Task: estimate the rSCAN result for molybdenum dinitride (MoN<sub>2</sub>) (Fd-3m).
Answer: volume of the unit cell (Z = 8) 601.0 Å³

Q: What does PET-OMAD-S (machine-learned potential) give for TaNb3N4 (P3m1)?
A: The volume of the unit cell is 102.5 Å³ and the number of formula units Z is 1.